Simulation summary

According to HSE06 with spin-orbit coupling, tetragonal BiLiS2 (I4_1/amd, #141) has an Eg,dir − Eg (HSE06+SOC) of 0.00 eV and a decrease in the HSE06 bandgap on including SOC of 0.98 eV.
According to HSE06 with spin-orbit coupling, trigonal Br14Ca5Ge5H2 (P3m1, #156) has an Eg,dir − Eg (HSE06+SOC) of 0.00 eV and a decrease in the HSE06 bandgap on including SOC of 0.12 eV.
At the HSE06 with spin-orbit coupling level, kesterite Cu2GeTe4Zn shows an Eg,dir − Eg (HSE06+SOC) of 0.19 eV and a decrease in the HSE06 bandgap on including SOC of 0.22 eV.
At the HSE06 with spin-orbit coupling level, Tl2SnI4 (Pbam) shows an Eg,dir − Eg (HSE06+SOC) of 0.04 eV and a decrease in the HSE06 bandgap on including SOC of 0.15 eV.
According to HSE06 with spin-orbit coupling, tetragonal CdLa2S4 (I-42d, #122) has an Eg,dir − Eg (HSE06+SOC) of 0.00 eV and a decrease in the HSE06 bandgap on including SOC of 0.06 eV.